Simulation summary

r²SCAN run on Sr2Ag2Au (space group C2/m, No. 12) finished: resistivity times mean free path along worst axis = 32.1 ×10⁻¹⁶ Ω m²
r2SCAN shifted to the HSE06 gap run on Ag2GeTeO6 (space group P-31c, No. 163) finished: refractive index at long wavelengths = 2.03, electronic permittivity = 4.14, refractive index at 589 nm = 2.11, birefringence at long wavelengths = 0.033, birefringence at 589 nm = 0.071, onset of direct absorption at 1 per μm = 2.56 eV
r²SCAN run on ErPdGa2 (space group Cmcm, No. 63) finished: absorption of a small sphere in water (400 to 700 nm) = 17 μm²/μm³, absorption of a small sphere in water (700 to 1350 nm) = 5.7 μm²/μm³
HSE06+BSE run on Li4Cl3Br (space group Pm-3m, No. 221), (001) plane strained biaxially by +2.4% finished: binding energy of the lowest direct exciton = 0.681 eV, energy of the lowest bright exciton = 6.411 eV, refractive index at 589 nm with excitons = 1.886
r²SCAN run on Pd13Zn2 (space group P-1, No. 2) finished: mean Bader basin volume (Pd) = 15.3 Å³, mean Bader basin volume (Zn) = 11.2 Å³
PBEsol run on Mg3AsBr3 (space group Pm) finished: lowest optical phonon at the zone centre (negative if imaginary) = 33.39 cm⁻¹, mean electronic relative permittivity = 4.002, long-wavelength refractive index (mean over directions) = 2.001
r²SCAN run on Sc3IrPd2Al3 (space group P-62m, No. 189) finished: states at Fermi level with spin-orbit coupling = 0.61 per eV per atom
r2SCAN+rVV10 run on NaTaOCl4 (space group C2, No. 5) finished: computed least direct gap with spin-orbit coupling = 3.17 eV
SevenNet-l3i5 (machine-learned potential) run on Ba6SnGeO2 (space group P4/mmm), 1 + 1 superlattice finished: volume = 33.1 Å³/atom
r2SCAN+rVV10 run on PtTe (space group R-3m, No. 166) finished: mean phonon frequency (Pt) = 118 cm-1, mean phonon frequency (Te) = 129 cm-1
r²SCAN run on CaWO4 (space group I41/a) finished: gap slope with pressure = -7.9 meV/GPa, computed gap slope with log volume = 0.66 eV, computed least direct gap slope with log volume = 0.66 eV, hydrostatic bulk modulus = 84.3 GPa; vs observed: pressure slope of the gap = -2.1 meV/GPa (scheelite, direct gap), bulk modulus = 76.5 GPa (scheelite, single crystal, 298 K, adiabatic)
r²SCAN run on Nb4NiGe (space group P4/mcc, No. 124) finished: computed band gap = 0.00 eV
r2SCANh run on KAg7Cd4Si4S16 (space group P1, No. 1) finished: net moment = 0.00 μB/atom
r2SCAN + spin-orbit coupling run on BaCaAs2 (space group P-6m2, No. 187), negative charge carriers (e⁻) (remark: The undoped crystal's own electrons and holes change the coefficient by 10 μV/K or more up to 10¹⁸ per cm³ at 300 K, up to 10¹⁹ at 600 K and up to 10¹⁹ at 900 K, and the second set's often at heavier doping and lower temperature too. Those values hang on the gap, and on giving electrons and holes the same relaxation time. r2SCAN usually makes a gap too narrow. HSE06 gives these bands a gap of 0.44 eV) finished: Seebeck coefficient at 600 K (doping 1e+18 per cm³) = -149 μV/K, Seebeck coefficient at 600 K (doping 1e+19 per cm³) = -204 μV/K, Seebeck coefficient at 600 K (doping 1e+20 per cm³) = -115 μV/K
r2SCAN+rVV10 run on TaCo2As3 (space group Pn-3m) finished: largest atomic moment = 0.79 μB, magnetisation = 0.00 T, size of the spin polarisation at Fermi level = 0.00 %, lead of parallel spins over the best other order = -11 meV per magnetic atom
r²SCAN run on Sc2PtSi2 (space group Immm, No. 71) finished: reflectance (450 nm) = 42 %, reflectance (550 nm) = 45 %, reflectance (633 nm) = 48 %, reflectance (650 nm) = 49 %
r2SCAN+U+rVV10 run on Mo3SCl7 (space group Cm, No. 8) finished: electron mass within layers = 1.9 m_e, electron density of states mass = 3.9 m_e, effective density of conduction states at 300 K = 1.9e+20 per cm³, distance to the next conduction band of its spin = 0.06 eV, hole mass = 4.6 m_e, hole mass within layers = 4.5 m_e
r²SCAN run on WMnP2 (space group P6_3/mmc, No. 194) finished: nearest neighbours (Mn–P) = 2.38 Å, nearest neighbours (W–P) = 2.46 Å
r²SCAN run on Hg2Zn2STe2Se (space group Pm) finished: lowest optical phonon at the zone centre (negative if imaginary) = 18.66 cm⁻¹
r²SCAN run on Pt6SnBi (space group P4/mmm, No. 123) finished: electrons per atom (filled shells, Pt 5d) = 9.1, band centre from the Fermi level (filled shells, Pt 5d) = -3.55 eV, electrons per atom (filled shells, Sn 5s) = 1.4, band centre from the Fermi level (filled shells, Sn 5s) = -8.77 eV, electrons per atom (filled shells, Sn 5p) = 2.4, band centre from the Fermi level (filled shells, Sn 5p) = -5.79 eV
HSE06 run on Zr4C3N (space group Pm-3m, No. 221), lattice fixed to that of Ti4C3N finished: density of states within about 0.2 eV of the Fermi level = 0.157 states/eV per atom
r2SCAN+rVV10 run on amorphous Si53Ge30Al17 oxide (remark: a learned potential made the glass) finished: density = 2.746 g/cm³, Young's modulus = 63.169 GPa, mean coordination of the cations = 4.039, mean bond length = 1.679 Å, formation energy = -2.588 eV/atom
r2SCAN+rVV10 run on TlSnSbBr6 (space group P4_2nm, No. 102) finished: mean Bader basin volume (Tl) = 31.7 Å³, mean Bader basin volume (Sn) = 23.4 Å³, mean Bader basin volume (Sb) = 20.7 Å³, mean Bader basin volume (Br) = 40.3 Å³
HSE06 + spin-orbit coupling run on GaAsSb (Sb content 37.5%)/InGaAs (In content 81.25%) interface on a (001) InP substrate finished: electron barrier from the first layer into the second = -0.477 eV, hole barrier from the first layer into the second = 0.262 eV, computed first layer's gap = 0.637 eV, computed second layer's gap = 0.421 eV